crystal & space group & functional & maximum thickness-shear electromechanical coupling coefficient k² [%] & maximum effective transverse piezoelectric coefficient e31,f [C/m2] & (e31,f²/ε)_max [GPa] \\
\hline
zinc-blende magnesium selenide & F4̄3m, No. 216 & r2SCAN meta-GGA & 3.0 & 0.22 & 0.8 \\